* Ru3As7P5 (No. 1): r2SCAN meta-GGA cell volume (Z = 1) 264.2 Å³, volume per atom 17.61 Å³
* epsilon-FeSi: DFT (PBEsol) conventional cell volume (8 atoms) 86.43 Å³, volume per atom 10.80 Å³
* Li2BiVO6 (No. 146): PET-MAD-S 1.6+D3(BJ) (machine-learned potential) unit cell volume (hexagonal axes) 304.3 Å³, number of formula units Z 3
* Sr2BiI (No. 166): PET-OMat-S (machine-learned potential) cell volume V (hexagonal axes, 12 atoms) 506.5 Å³
* NiCr2ZrO6 (No. 33): r²SCAN+U cell volume V (40 atoms) 420.4 Å³
* Ca2LaTaO6 (No. 12): DFT-LDA unit-cell volume (20 atoms) 274.2 Å³, volume per atom 13.71 Å³
* LiHgAsO4 (Pnma): r2SCAN meta-GGA unit-cell volume (28 atoms) 364.6 Å³, volume per atom 13.02 Å³
* Bi2S (No. 164): r2SCAN meta-GGA unit cell volume (Z = 12) 1129 Å³, volume per atom 31.37 Å³
* SiGe3 (No. 115): GFN1-xTB (tight binding) volume of the conventional unit cell 94.88 Å³, number of formula units Z 1, volume per atom 23.72 Å³
* BaSiF6 (Fm-3m): rev-vdW-DF2 volume of the conventional unit cell 652.3 Å³, number of formula units Z 4, volume per atom 20.38 Å³
* LaGaO3 (No. 221): mBEEF unit cell volume 58.37 Å³, number of atoms in the cell 5
* Hf2PTe (No. 194): r2SCAN meta-GGA volume of the unit cell (8 atoms) 167.0 Å³
* MoSn15Ge16Si31As (No. 1): r²SCANh cell volume (64 atoms) 1531 Å³, volume per atom 23.92 Å³
* Na3GdBr6 (P21/c): r²SCAN+rVV10 volume of the conventional unit cell 578.8 Å³, number of formula units Z 2, volume per atom 28.94 Å³
* Pb2CSn (No. 115): DFT-LDA conventional cell volume (4 atoms) 99.58 Å³
* Sc4Al3 (No. 191): r²SCAN+rVV10 unit cell volume (7 atoms) 140.8 Å³, volume per atom 20.11 Å³